K2EuO3 [C2/c, no. 15] / r²SCAN / cell volume per atom: 17.2 Å3/atom
Nb2Rh2GaBi [I-42d, no. 122] / HSE12s / lowest zone-centre optic mode frequency (negative when imaginary): 88.36 1/cm
NiRhIr [I4mm, no. 107], Mössbauer hyperfine parameters of 193Ir / r²SCAN / Ir Mössbauer isomer shift with respect to iridium metal: 0.64 mm/s
Na3TaSe4 [I-42m, no. 121], cell parameters taken from Na3TaS4 / r²SCAN / electron effective mass m*: 1.01 m_e
Tc2Os3C [P63/mmc, no. 194], (20-23)-oriented surface / r²SCAN / surface energy σ: 2.85 J m-2
Sr2CuO2Br2 [I4/mmm, no. 139] / r²SCAN+D3 / theoretical direct band gap: 1.15 eV
CsRbMg2P2 [P4mm] / GGA-PBEsol / electron effective mass m*: 0.41 m_e
LaSeS [P21/c, no. 14], (11-2)-oriented surface / r²SCAN+rVV10 / WF: 3.95 eV
In2AlP3 [Cm, no. 8] / SevenNet-0 (machine-learned potential) / cell volume per atom: 24.3 Å3/atom
Ta3Pd2 [I4/mmm, no. 139] / GGA-PBEsol (remark: doubtful: it relaxed to a cell whose proportions differ from the given one's by over 8%) / cell volume per atom: 16.4 Å3/atom
NiIrIn2 [P4/mmm, no. 123] / r²SCAN / average Bader charge of Ni: -0.34 e / average Bader charge of Ir: -0.93 e / average Bader charge of In: 0.64 e
Ca3RhIn3Sn2 [P-62m] / r²SCAN / theoretical E_gap: 0.00 eV
BeCdGeTe4 [I-4] / HSE / theoretical min. direct gap: 1.536 eV
half-Heusler HoPtSb / r²SCAN+rVV10 / B0: 116 GPa
Sc2Se3 (001) [Fddd] on Cu2S (100) [P43212] / r²SCAN+rVV10 / ideal work of separation (W_sep): 0.681 J m-2 / minimum distance across the interface d_min: 2.41 Å / interface dipole Δ: -0.562 eV
Pt3Bi2Te2 [C2/m, no. 12] / r²SCAN / resistivity–mean free path product along the worst axis: 23.6 ×10⁻¹⁶ Ω m²